First-principles data

With r²SCAN+U, we obtain for Cu2OsSbO6 (R-3) a magnetization allowing for noncollinear spins of 0.00 T and a net magnetic moment per magnetic atom with unconstrained spin directions of 0.00 μB.